Computed values

MoFr2OCl5 (space group I4mm, tetragonal); HSE; cell volume V (Z = 2): 598.6 Å³
Ga4SbAs3 (space group P-43m, cubic); r2SCAN+D3(BJ); cell volume V: 191.2 Å³; number of formula units Z: 1
Ir4Ta2ScYSb4 (space group Pm, monoclinic); HSE; cell volume V (Z = 1): 247.6 Å³
ErKO2 (space group R-3m, rhombohedral); PET-OMat-S (machine-learned potential); cell volume V (hexagonal axes, Z = 3): 192.4 Å³
La2CaBaO5 (space group Immm, orthorhombic); OFR2; cell volume V (Z = 2): 304.3 Å³
Ti2YN3 (space group I4/mmm, tetragonal); GGA-PBEsol; cell volume V (12 atoms): 132.2 Å³
rock-salt CaTe (space group Fm-3m); DFT-LDA; cell volume V (Z = 4): 241.8 Å³
SnCr4Se8 (space group R-3m, rhombohedral); r²SCAN; cell volume V (hexagonal axes, 39 atoms): 902.5 Å³